Computed values

| Crystal | Symmetry | Theory | Result |
|---|---|---|---|
| Ga2La2PdPt3 | P3m1, #156 | r2SCAN | convex hull distance ΔE_hull 39 meV per atom; cohesive energy (E_coh) 5.37 eV/atom; density of states at the Fermi energy 0.44 per eV per atom; γ_band 8.24 mJ/(mol K²); density 11.11 g/cm3; formation energy with SOC -1.010 eV/atom |
| Rh3Si7Sr | R-3c, #167 | r2SCAN | convex hull distance ΔE_hull 42 meV per atom; cohesive energy (E_coh) 5.18 eV/atom; density of states at the Fermi energy 0.26 per eV per atom; γ_band 6.7 mJ/(mol K²); density 5.77 g/cm3 |
| Hf5Ti | P-62m, #189 | r2SCAN | convex hull distance ΔE_hull 26 meV per atom; cohesive energy (E_coh) 6.06 eV/atom; density of states at the Fermi energy 0.69 per eV per atom; γ_band 9.78 mJ/(mol K²); density 12.09 g/cm3; formation energy with SOC 0.020 eV/atom |
| Cu10MgY | Pmmm, #47 | r2SCAN | convex hull distance ΔE_hull 31 meV per atom; cohesive energy (E_coh) 3.83 eV/atom; density of states at the Fermi energy 0.38 per eV per atom; γ_band 10.8 mJ/(mol K²); density 7.37 g/cm3 |
| Li2MnSe4Ti | P2/m, #10 | r2SCAN | convex hull distance ΔE_hull 17 meV per atom; cohesive energy (E_coh) 3.89 eV/atom; density of states at the Fermi energy 0.15 per eV per atom; γ_band 2.88 mJ/(mol K²); density 4.66 g/cm3 |
| Cl3CrHg | R-3, #148 | r2SCAN+U+rVV10 | convex hull distance ΔE_hull 78 meV per atom; density of states at the Fermi energy 0.16 per eV per atom; γ_band 1.90 mJ/(mol K²); density 4.47 g/cm3; formation energy with SOC -1.048 eV/atom |
| Ca2H6Pd | I4/mmm, #139 | r2SCAN | convex hull distance ΔE_hull 0.0 meV per atom; cohesive energy (E_coh) 3.05 eV/atom; density of states at the Fermi energy 0.07 per eV per atom; γ_band 1.44 mJ/(mol K²); density 3.57 g/cm3 |
| AlAu6Cu | I4/mmm, #139 | r2SCAN | convex hull distance ΔE_hull 0.0 meV per atom; cohesive energy (E_coh) 3.66 eV/atom; density of states at the Fermi energy 0.23 per eV per atom; γ_band 4.40 mJ/(mol K²); density 16.16 g/cm3; formation energy with SOC -0.160 eV/atom |
| InTe2Y4 | Cmcm, #63 | r2SCAN+rVV10 | convex hull distance ΔE_hull 109 meV per atom; cohesive energy (E_coh) 4.60 eV/atom; density of states at the Fermi energy 0.61 per eV per atom; γ_band 10.08 mJ/(mol K²); density 5.67 g/cm3; formation energy with SOC -1.019 eV/atom |
| Al2Co2Ir2MnZr | P-4m2, #115 | r2SCAN | convex hull distance ΔE_hull 6 meV per atom; cohesive energy (E_coh) 5.68 eV/atom; density of states at the Fermi energy 0.18 per eV per atom; γ_band 3.44 mJ/(mol K²); density 10.5 g/cm3; formation energy with SOC -0.701 eV/atom |
| HfTi2Se6 | P-31m | r2SCAN+rVV10 | convex hull distance ΔE_hull 13 meV per atom; cohesive energy (E_coh) 5.01 eV/atom; density of states at the Fermi energy 0.05 per eV per atom; γ_band 1.08 mJ/(mol K²); density 5.96 g/cm3; formation energy with SOC -1.372 eV/atom |
| V2Ni8Ir | C2/m | r2SCAN | convex hull distance ΔE_hull 107 meV per atom; cohesive energy (E_coh) 4.98 eV/atom; density of states at the Fermi energy 0.88 per eV per atom; γ_band 23.0 mJ/(mol K²); density 10.29 g/cm3; formation energy with SOC -0.100 eV/atom |
| CrEuH5 | Pnma, #62 | r2SCAN | convex hull distance ΔE_hull 0.0 meV per atom; cohesive energy (E_coh) 2.87 eV/atom; density of states at the Fermi energy 0.10 per eV per atom; γ_band 1.68 mJ/(mol K²); density 5.34 g/cm3 |
| BaIn8Ir2 | C2/m, #12 | r2SCAN | convex hull distance ΔE_hull 108 meV per atom; cohesive energy (E_coh) 3.52 eV/atom; density of states at the Fermi energy 0.31 per eV per atom; γ_band 8.0 mJ/(mol K²); density 8.63 g/cm3; formation energy with SOC -0.296 eV/atom |
| Ta2V3W6 | C2/m, #12 | r2SCAN | convex hull distance ΔE_hull 69 meV per atom; cohesive energy (E_coh) 7.12 eV/atom; density of states at the Fermi energy 0.64 per eV per atom; γ_band 16.5 mJ/(mol K²); density 15.69 g/cm3; formation energy with SOC -0.045 eV/atom |
| Bi2GaSr | P4/nmm, #129 | r2SCAN+rVV10 | convex hull distance ΔE_hull 90 meV per atom; cohesive energy (E_coh) 2.99 eV/atom; density of states at the Fermi energy 0.31 per eV per atom; γ_band 2.92 mJ/(mol K²); density 7.89 g/cm3; formation energy with SOC -0.457 eV/atom |